DFT results

r²SCAN+rVV10 gives P42/mnm MnF2(100) on F-43m SiGe(110) a work of separation of 1.01 J/m², a shortest distance across of 1.67 Å and an interface dipole of -0.511 eV.